At the PET-OMat-S (machine-learned potential) level, Hg2PbBi5 (space group Cm, No. 8) (remark: doubtful: it relaxed to a cell whose proportions differ from the given one's by over 8%) shows a cell volume V (Z = 2) of 513.6 Å³. According to rev-vdW-DF2, monobromosilane (SiH3Br) (space group Cmc21, No. 36) has a conventional cell volume (Z = 4) of 345.0 Å³ and a volume per atom of 17.25 Å³. At the r2SCAN meta-GGA level, Ba5CaGa2O2 (space group I4/mmm, No. 139) shows a unit-cell volume (20 atoms) of 606.0 Å³ and a volume per atom of 30.30 Å³. According to r2SCAN meta-GGA, HfIr6Ge6 (space group P6/mmm, No. 191) has a conventional cell volume of 204.6 Å³ and a number of atoms in the cell of 13.